Computed values

Compound, Space group, Case, Theory, Remark, Result
As2 C3 N3 Zr8, "P-3m1, trigonal", -, DFT-r2SCAN, -, states at the Fermi level 0.21 per eV per atom
1T-Lu2CCl2, -, -, r2SCAN+D3(BJ), -, elastic constant C13 13.95 GPa; elastic constant C33 49.38 GPa; elastic constant C44 7.30 GPa; Poisson's ratio (Hill average) 0.272
"tetragonal zinc tin arsenide (100) on tetragonal InGaAs2 (001) [zincblende (100)], fit 3", -, -, r2SCAN+rVV10 with dielectric-dependent hybrid r2SCAN band edges, not checked against measurements, valence offset (film less substrate) 0.05 eV; conduction offset (film less substrate) 0.09 eV
V-Cu compound V5Cu, "C2/m, monoclinic", -, DFT-r2SCAN, -, lattice constant a 4.283 Å; lattice constant b 12.02 Å; lattice constant c 3.022 Å
yttrium scandium indium nitride YScIn2N4, "P4mm, tetragonal", -, DFT-PBEsol, -, lowest optical phonon at the zone centre (negative if imaginary) 86.54 cm⁻¹
Ba3SbBO3, P63/mmc, -, GW (G₀W₀@r2SCAN), -, calculated band gap 2.98 eV
strontium calcium sulfide SrCaS4, "C2/m, monoclinic", -, DFT-PBEsol, -, volume 24.1 Å³ per atom
C14H16O4S, "P-1, triclinic", -, DFT-r2SCAN, -, r2SCAN gap without the coupling 3.52 eV
V-Rh-Ni compound V6RhNi, "Pm-3, cubic", -, DFT-PBEsol, -, volume 12.7 Å³ per atom
Ni5Pt2GaSi2, P4/mbm, -, DFT-r2SCAN, -, interband ε2 (3 eV) 10; interband ε2 (5 eV) 8.0
strontium hexafluorozirconate (110) surface, "Cmme, orthorhombic", "F-terminated, with F and F beneath, from the bulk band edges", DFT-r2SCAN, -, surface electron affinity 2.18 eV
strontium osmium oxide Sr3Os2O9, "R-3m, rhombohedral", -, "r2SCAN, for the best-conducting or the mean polarisation", -, energy of the lowest plasmon for the best-conducting or the mean polarisation 0.91 eV
Br1 Ga1 I2 Sn1, "Cmcm, orthorhombic", -, r2SCAN+rVV10, -, energy above hull 73 meV/atom; cohesive energy 2.68 eV/atom; density 4.95 g/cm³; formation energy with spin-orbit coupling -0.485 eV/atom
potassium lutetium double molybdate, "P-3m1, trigonal", -, r2SCAN + SOC, -, valence spin splitting 0.00 meV; valence spin splitting coefficient α 0.00 eV Å; conduction spin splitting 0.00 meV; conduction spin splitting coefficient α 0.00 eV Å
cobalt aluminum silicide Co2AlSi2, "P-3m1, trigonal", (10-10)-plane biaxial strain: +1.5%, optPBE-vdW, -, lowest optical phonon at the zone centre (negative if imaginary) 181.2 cm⁻¹
rubidium lead zinc fluoride Rb2PbZnF6, "Fm-3m, cubic", -, DFT-r2SCAN, -, mean electron effective mass 0.75 electron masses
Y3Pt2Al3, Pnma, -, DFT-r2SCAN, -, resistivity times mean free path along worst axis 49.2 ×10⁻¹⁶ Ω m²
SrPt5Si3, Cmcm, -, DFT-r2SCAN, -, field gradient Vzz (Sr) -0.44 ×10²¹ V/m²; field gradient's asymmetry (Sr) 0.33; quadrupole coupling size (Sr) 3.27 MHz; highest NQR line (Sr) 0.540 MHz
LiAlTe2, I-42d, Al vacancy, r2SCAN+rVV10 with HSE06 band edges, -, transition level above valence band (-2/-3) 2.26 eV; transition level below conduction band (-2/-3) 0.82 eV
NiAs-type titanium monoantimonide, -, -, BEEF-vdW, doubtful, mean Fermi velocity 1.833 10⁵ m/s
epsilon-Ag3Sn (001) surface, "Pmmn, orthorhombic", "AgSn-terminated, with 2 Ag beneath", DFT-r2SCAN, -, surface energy 0.68 J/m²
potassium silver mercury bromide KAgHgBr5, "C2/c, monoclinic", -, r2SCAN+rVV10, -, states at the Fermi level 0.23 per eV per atom
Ti-Cu compound Ti2Cu3, "Cmcm, orthorhombic", -, DFT-r2SCAN, -, nearest neighbours (Cu–Cu) 2.58 Å; nearest neighbours (Ti–Cu) 2.59 Å
Gd-Cu-Al compound GdCu3Al2, "Cmmm, orthorhombic", -, DFT-r2SCAN, -, volume 15.8 Å³ per atom